{"compound": "AgInScZn", "space_group": "F-43m", "method": "r²SCAN", "cell volume (Z = 4) [Å³]": 296.5}
{"compound": "pyroxene CaGe2O6Zn", "method": "r²SCAN", "cell volume [Å³]": 477.6, "number of formula units Z": 4}
{"compound": "YScTi2O6", "space_group": "P21/c", "method": "PBEsol", "cell volume (Z = 2) [Å³]": 230.2}
{"compound": "D03 CoFe3", "space_group": "Fm-3m", "method": "PBE", "cell volume (16 atoms) [Å³]": 184.2}
{"compound": "C12H12Cu2N8", "space_group": "P21/c", "method": "r2SCAN+rVV10", "cell volume [Å³]": 680.7, "number of atoms in the cell": 68}
{"compound": "Mo3V4W", "space_group": "Fmmm", "method": "PBEsol", "cell volume (32 atoms) [Å³]": 453.2, "volume per atom [Å³]": 14.16}
{"compound": "Ruddlesden-Popper Ca3O7Ti2", "method": "r²SCAN", "cell volume [Å³]": 571.2, "number of atoms in the cell": 48, "volume per atom [Å³]": 11.90}
{"compound": "HfSSe", "space_group": "P21/m", "method": "rVV10", "cell volume (Z = 2) [Å³]": 146.5}
{"compound": "Br6Cs2KMo", "space_group": "Fm-3m", "method": "HSE06", "cell volume (Z = 4) [Å³]": 1519}
{"compound": "As2CaRu2", "space_group": "I4/mmm", "method": "r²SCAN", "cell volume (10 atoms) [Å³]": 181.0, "volume per atom [Å³]": 18.10}
{"compound": "N4Nb2TaV", "space_group": "P3m1", "method": "r²SCAN", "cell volume (8 atoms) [Å³]": 82.58, "volume per atom [Å³]": 10.32}
{"compound": "S8Sn2TiZr", "space_group": "P2/m", "method": "PBE+D3(BJ)", "cell volume [Å³]": 255.2, "number of formula units Z": 1}
{"compound": "Ba2O6SbSc", "space_group": "Fm-3m", "method": "r²SCAN", "cell volume [Å³]": 556.4, "number of atoms in the cell": 40, "volume per atom [Å³]": 13.91}
{"compound": "S2Se2SnTi", "space_group": "P1", "method": "r2SCAN+D3(BJ)", "cell volume (6 atoms) [Å³]": 137.6}
{"compound": "Ge2InLa2", "space_group": "Pbam", "method": "r²SCAN", "cell volume [Å³]": 532.2, "number of formula units Z": 4}
{"compound": "CrF6Mo", "space_group": "Fm-3m", "method": "PBE", "cell volume (Z = 4) [Å³]": 498.6}
{"compound": "MoN4Zr4", "space_group": "I4/m", "method": "PBEsol", "cell volume [Å³]": 224.3, "number of atoms in the cell": 18}
{"compound": "NaSi2O4(OH)·H2O", "space_group": "Fdd2", "method": "r²SCAN", "cell volume (192 atoms) [Å³]": 2066, "volume per atom [Å³]": 10.76}
{"compound": "Mg3S2Se", "space_group": "P-3m1", "method": "PET-MAD-S 1.6 (machine-learned potential)", "cell volume [Å³]": 111.5, "number of atoms in the cell": 6}
{"compound": "AsCNbTi", "space_group": "P63mc", "method": "PBEsol", "cell volume [Å³]": 107.5, "number of formula units Z": 2}
{"compound": "Dy2MoO8Si", "space_group": "I-4m2", "method": "r²SCAN", "cell volume (24 atoms) [Å³]": 316.3, "volume per atom [Å³]": 13.18}
{"compound": "hcp zirconium", "method": "PET-OMat-S (machine-learned potential)", "cell volume [Å³]": 46.80, "number of atoms in the cell": 2}
{"compound": "GaIn3Se4", "space_group": "Cm", "method": "PET-OMAD-S+D3(BJ) (machine-learned potential)", "cell volume [Å³]": 419.3, "number of formula units Z": 2}
{"compound": "Ca (calcium)", "space_group": "P63/mmc", "method": "r2SCAN+rVV10", "cell volume (10 atoms) [Å³]": 428.5}